DFT results

compound; theory; result
hexagonal lutetium hydroxide; r2SCAN; conventional cell volume (14 atoms) 114.8 Å³
spinel zinc rhodium oxide; PBEsol; conventional cell volume (56 atoms) 613.3 Å³